First-principles data

crystal, symmetry, theory, Am spin moment magnitude (with SOC) [μB], total spin magnetization with SOC [μB per formula unit]
Am1 Cl6 Na3, R3, r2SCAN+rVV10, 5.55, 5.84